Computed values

Task: estimate the DFT-r2SCAN result for Y4AsP2 in C2/c.
Answer: volume 25.9 Å^3/atom

Task: estimate the PET-OMat-S+D3(BJ) (machine-learned potential) result for ordered Sc0.5Ga0.5N in No. 156.
Answer: direction-averaged lattice contribution to the thermal conductivity at room temperature 47.77 W m-1 K-1, κ_L (⊥ c, 300 K) 52.97 W m-1 K-1, κ_L,c(300 K) 37.38 W m-1 K-1 and orientation-averaged phonon thermal conductivity at room temperature for isotopically pure material 49.27 W m-1 K-1